First-principles data

Task: estimate the DFT-r2SCAN result for SrAuP (space group P-6m2).
Answer: d$_{NN}$(Au–P) 2.50 angstrom, d$_{NN}$(Sr–P) 3.27 angstrom and d$_{NN}$(Sr–Au) 3.28 angstrom